Computed values

1. Sr2MgNiSn6 in P-3m1: r2SCAN meta-GGA energy above the convex hull 129 meV/atom, cohesive energy E_c 3.27 eV/atom, electronic DOS g(E_F) 0.55 per eV per atom, bare electronic specific heat coefficient γ 12.9 mJ/(mol K²), density ρ 6.01 g/cm^3, DFT+SOC formation energy -0.315 eV/atom
2. Ni3In2Se2 in R-3m, -1% (0001) biaxial strain: PBEsol+DMFT Sommerfeld parameter γ 10.500 mJ/(mol K²)
3. LaScGe in I4/mmm: r2SCAN meta-GGA energy above the convex hull 0.0 meV/atom, electronic DOS g(E_F) 0.51 per eV per atom, bare electronic specific heat coefficient γ 3.57 mJ/(mol K²), density ρ 5.45 g/cm^3
4. Hg5TeSe4 in P3m1: r2SCAN+rVV10 energy above the convex hull 34 meV/atom, cohesive energy E_c 1.90 eV/atom, electronic DOS g(E_F) 0.03 per eV per atom, bare electronic specific heat coefficient γ 0.7 mJ/(mol K²), density ρ 7.97 g/cm^3, DFT+SOC formation energy -0.214 eV/atom
5. BaCa4Mg5 in P4/mmm: r2SCAN meta-GGA energy above the convex hull 30 meV/atom, cohesive energy E_c 1.96 eV/atom, electronic DOS g(E_F) 0.77 per eV per atom, bare electronic specific heat coefficient γ 18.1 mJ/(mol K²), density ρ 2.09 g/cm^3
6. TiFe in Cmmm, in the MnFe lattice: PBEsol+DMFT Sommerfeld parameter γ 10.068 mJ/(mol K²); vs experiment: unstrained TiFe (CsCl type, Pm-3m): Sommerfeld coefficient 0.18 mJ/(mol K²) (annealed)
7. MnPd3Pt2 in Cmmm: r2SCAN meta-GGA energy above the convex hull 8 meV/atom, cohesive energy E_c 4.79 eV/atom, electronic DOS g(E_F) 0.90 per eV per atom, bare electronic specific heat coefficient γ 12.66 mJ/(mol K²), density ρ 14.18 g/cm^3, DFT+SOC formation energy -0.304 eV/atom
8. MgTi2O4 in Fd-3m, +1% (110) biaxial strain: PBEsol+DMFT Sommerfeld parameter γ 21.469 mJ/(mol K²)